Within r2SCAN meta-GGA, a dilute Mn solute in Fe4Pt [I4/m] (remark: it replaces Fe) is found to have a solution energy at the solubility limit of 0.94 eV, a solute misfit volume of 2.0 Å³ per solute atom and an impurity moment μ_imp of 3.5 μ_B.
tetragonal nickel aluminum germanide (Ni9AlGe2) [P4/mmm, no. 123] was studied in r2SCAN meta-GGA, where its ε2^inter(3 eV) equals 9.1 and its ε2^inter(5 eV) equals 8.1.
ilmenite-type nickel(II) titanate (crystal structure from r2SCAN with D4 dispersion) was studied in HSE06 hybrid DFT (remark: on the structure from r²SCAN+D4), where its high-frequency dielectric constant equals 5.17.
Within r²SCAN+rVV10, orthorhombic rubidium mercury indium sulfide (RbHg2InS4) [I222, no. 23] is found to have a formation energy per atom of -0.70 eV/atom.
Within r2SCAN meta-GGA, Sr3Al4O9 [P-1] is found to have an elastic stiffness constant C45 of 0.6 GPa, an elastic stiffness constant C46 of 0.0 GPa and an elastic stiffness constant C56 of 10.8 GPa.
Within r2SCAN meta-GGA, B2 TiOs [Pm-3m] is found to have a ρ(300 K) of 4.3 micro-ohm cm.
tetragonal intermetallic Ti2FePd9 [P4/mmm, no. 123] was studied in r2SCAN meta-GGA, where its cell volume per atom equals 14.7 A^3/atom.
Within r2SCAN meta-GGA, monoclinic lithium ytterbium chloride (LiYb2Cl5) [C2/c, no. 15] (remark: without LO-TO splitting) is found to have an ω_max(Γ) of 323 1/cm.
monoclinic thallium chromium protactinium oxide (TlCr2PaO8) [C2/m, no. 12] was studied in r²SCAN shifted to the HSE06 gap, where its calculated absorption onset relative to the band gap equals 0.30 eV, its photon energy hν at the 10 per micron onset of direct absorption equals 2.49 eV, its α at 589 nm (direct transitions only) equals 0.00 per μm and its photovoltaic efficiency limit of a 0.5 μm film from direct optical transitions equals 10.7 %.
Within r²SCAN+rVV10, monoclinic rubidium copper protactinium telluride (Rb2Cu2PaTe4) [C2/m, no. 12] is found to have an electron effective mass mn* (density of states) of 1.3 m_0, an effective density of states at the conduction band edge at 300 K of 3.9e+19 per cm³, an energy of the next same-spin conduction band above the lowest conduction band of 0.29 eV, a hole density-of-states effective mass of 20 m_0, an effective density of states at the valence band edge at 300 K of 2.3e+21 per cm³ and a separation of the two highest valence bands in the VBM spin channel of 0.20 eV.
CsCl-type OsZr was studied in r2SCAN meta-GGA (remark: metallic, and in good metals electrons carry most of the heat), where its κe (Wiedemann–Franz, 300 K) equals 180 W m⁻¹ K⁻¹, its bulk-to-shear modulus ratio equals 1.99, its longitudinal sound velocity vL equals 5.24 km/s, its shear sound velocity equals 2.88 km/s, its mean sound velocity vm equals 3.21 km/s, its characteristic Debye temperature Θ equals 367 K and its κph,min equals 0.91 W m⁻¹ K⁻¹.
trigonal zinc platinum chromium oxide (ZnPtCrO3) [P3m1, no. 156] was studied in r²SCAN+U (remark: the magnetic order is undecided), where its site magnetic moment (max.) equals 2.46 μ_B, its μ_0M_s equals 0.00 T, its absolute spin polarisation at the Fermi level equals 0.00 % and its FM stabilisation energy against the most favourable competing order equals -1 meV per magnetic atom.
Within HSE06 hybrid DFT, Fe(H2PO4)3 [R-3c] is found to have a high-frequency dielectric constant of 2.28, an optical index n of 1.51, a birefringence magnitude of 0.003, a reflectance in the transparent region below the gap of 0.041 and an electronic polarisability of 19.2 Å³ per formula unit.
tetragonal lanthanum nickel zinc phosphide (La2Ni3ZnP4) [P-4m2, no. 115] was studied in r2SCAN meta-GGA, where its volumetric mass density equals 6.67 g/cm³.
Within r2SCAN meta-GGA, rhombohedral strontium zinc platinum oxide (Sr3ZnPtO6) [R-3c, no. 167] is found to have a frequency of the highest polar LO mode of 647 1/cm.
BaFe12O19 [P63/mmc] was studied in r²SCAN+U, where its electron effective mass mn* (density of states) equals 2.4 m_0, its effective density of states at the conduction band edge at 300 K equals 9.6e+19 per cm³, its energy of the next same-spin conduction band above the lowest conduction band equals 0.00 eV, its energy of the opposite-spin conduction band minimum above the CBM equals 0.33 eV, its hole mass equals 3.0 m_0 and its hole density-of-states effective mass equals 3.8 m_0.
Within HSE06+SOC, electrons in Sn3S4 [C2/m] is found to have a maximum PF/τ at 300 K with a Seebeck coefficient of at least 100 μV/K in magnitude of 3.3 ×10¹⁰ W/(m K² s) and a maximum PF/τ at 600 K with a Seebeck coefficient of at least 100 μV/K in magnitude of 37 ×10¹⁰ W/(m K² s).
Within r²SCAN+rVV10, the interface between Ta(110) and HfN(001) is found to have a work of separation of 3.31 J/m^2, a work of adhesion (capped at twice the metal surface energy) of 3.31 J/m^2, a θc of 81.0 degrees and an interface spacing of 2.23 Å.
Cs2LiPaSe4 [P2/m] was studied in r²SCAN+rVV10, where its formation energy per atom equals -1.53 eV/atom.
Within r2SCAN meta-GGA, monoclinic Cr2Cs3O8H [C2/m, no. 12] is found to have a c-axis hole effective mass of 4.4 m_0.
hexagonal potassium oxide (K6O) [P63/m, no. 176] was studied in r2SCAN meta-GGA, where its formation energy per atom equals -0.51 eV/atom.
Within r2SCAN meta-GGA, trigonal lanthanum palladium chromium oxide (LaPdCrO6) [P-31c, no. 163] is found to have a compression modulus of 150 GPa.
monoclinic intermetallic Ti3NiBi [P21/m, no. 11] was studied in r2SCAN meta-GGA, where its calculated band gap equals 0.00 eV.
C6H20CoN2O12 [P-1] was studied in r²SCAN+U+rVV10, where its μ_0M_s equals 0.11 T.
Within r²SCAN shifted to the HSE06 gap, monoclinic Ti6Ba2O11N2 [Cm, no. 8] is found to have a photon energy hν at the 1 per micron onset of direct absorption of 3.25 eV, a calculated absorption onset relative to the band gap of 0.03 eV, a photon energy hν at the 10 per micron onset of direct absorption of 3.68 eV, an α at 589 nm (direct transitions only) of 0.00 per μm and a photovoltaic efficiency limit of a 0.5 μm film from direct optical transitions of 2.3 %.
BaPt4Zn9 [I4/mcm] was studied in r2SCAN meta-GGA, where its ε2^inter(0.5 eV) equals 126, its ε2^inter(0.75 eV) equals 58, its ε2^inter(1 eV) equals 39, its ε2^inter(1.25 eV) equals 29, its ε2^inter(1.5 eV) equals 19 and its ε2^inter(2 eV) equals 13.
orthorhombic intermetallic Sr3In2Sn9 [Immm, no. 71] was studied in r2SCAN meta-GGA, where its width of the photon-energy range with hyperbolic dispersion equals 0.00 eV and its mean interband ε″ (800–2500 nm) equals 57.
non-crystalline Bi2O3-La2O3-HfO2 (molar ratio 45:21.7:33.3) was studied in r²SCAN+rVV10 (remark: a learned potential made the glass), where its specific mass equals 7.89 g/cm³.
MAX-phase chromium aluminum carbide (double counting: fixed, bands: pbesol, kelvin: 600) was studied in PBEsol+DMFT at 600 K with a fixed double counting, where its relative DMFT spectral weight of the magnetic ions at the poorer gap edge (taken as 0 for no gap or a gap set by a wide band) equals 0.00 %.
Within r2SCAN meta-GGA, monoclinic intermetallic VPdAu [C2/c, no. 15] is found to have a compression modulus of 157 GPa.
V2GaGe2 [Cmce] was studied in r2SCAN meta-GGA, where its DOS at the Fermi level equals 0.53 per eV per atom.
Within r²SCAN+U, monoclinic lithium vanadium oxide (Li2V6O15) [C2/m, no. 12] is found to have a formation energy per atom of -2.38 eV/atom.